Calculated properties

## Y3O4Br [Cmcm], (100) surface
r²SCAN results
surface energy: 0.97 J/m²

## Sc3Mg4Al [Immm], (013) surface, ending in half a plane of Al over Mg
r²SCAN results
surface energy: 1.13 J/m²

## orthorhombic vanadium molybdenum rhenium nitride (V3Mo2Re4N8) [Pmn21], (011) slab
r²SCAN results
surface energy: 2.76 J/m²

## tetragonal Zr2MoAu intermetallic [P4/mmm], (110) slab, 7.2-Å-thick slab
HSE results
remark: doubtful: it includes the strain energy of another functional's geometry
surface energy: 1.95 J/m²

## monoclinic lanthanum bismuth oxide (LaBiO4) [C2/c], (11-1) slab
r²SCAN results
remark: may be polar
surface energy: 0.97 J/m²

## Mn22RuB6 [Cm], (22-1) surface
r²SCAN results
surface energy: 2.19 J/m²

## orthorhombic strontium iridium oxide (Sr2IrO5) [Pnma], (100) slab
r2SCAN+rVV10 results
surface energy: 1.02 J/m²

## monoclinic iron aluminum germanide (Fe8Al2Ge) [C2/m], (10-1) slab
r²SCAN results
surface energy: 2.04 J/m²

## forsterite (magnesium orthosilicate), (100) slab, terminated by Mg over 2 O
r²SCAN results
surface energy: 1.21 J/m²

## tetragonal bismuth scandium sulfide (BiSc8S4) [I4/m], (310) slab
r2SCAN+rVV10 results
remark: perhaps lowered by a distortion
surface energy: 1.11 J/m²

## orthorhombic scandium monocarbide [Pnma], (210) slab
r²SCAN results
surface energy: 1.69 J/m²

## cubic rubidium potassium phosphide (RbK2P) [Fm-3m], (331) slab
r²SCAN results
remark: perhaps lowered by a distortion
surface energy: 0.25 J/m²

## triclinic Cu4Au3Al2 intermetallic [P-1], (001) slab
r²SCAN results
surface energy: 0.98 J/m²

## orthorhombic SbN2F5 [Immm], (001) slab, terminated by 2 F over SbN2F
r2SCAN+rVV10 results
surface energy: 0.07 J/m²

## tetragonal magnesium nickel hydride (Mg2Ni2H5) [P4/mmm], (110) slab, spin-unpolarized
r²SCAN results
surface energy: 0.81 J/m²

## tetragonal RuIrCu intermetallic [P4/nmm], (101) slab, 10.4-Å-thick slab
MACE-MPA-0 (machine-learned potential) results
surface energy: 2.39 J/m²

## orthorhombic aluminum chromium tantalum oxide (AlCrTa2O8) [Cmm2], (110) slab
r²SCAN results
surface energy: 1.43 J/m²

## TaRuO4 [I41md], (100) surface, 10.2 Å film
LDA results
remark: doubtful: it includes the strain energy of another functional's geometry
surface energy: 1.58 J/m²

## BaCrP2O7 [P-1], (011) surface, ending in O over O and Ba
r2SCAN+U results
surface energy: 0.55 J/m²

## rhombohedral iridium platinum antimonide (IrPtSb3) [R-3], (2-1-13) slab
r²SCAN results
surface energy: 0.85 J/m²

## tetragonal Nb4VMn5 intermetallic [P4/mmm], (110) slab, 6.3-Å-thick slab
GGA-PBEsol results
remark: doubtful
surface energy: 2.90 J/m²

## monoclinic double perovskite Sr2ScNbO6, (110) slab
r²SCAN results
surface energy: 1.26 J/m²

## NbRh3 [Pm-3m], (110) surface, ending in half a plane of Rh over NbRh
r²SCAN results
surface energy: 2.80 J/m²

## rhombohedral potassium iridium sulfide (KIrS2) [R-3m], (0001) slab
r²SCAN results
surface energy: 0.60 J/m²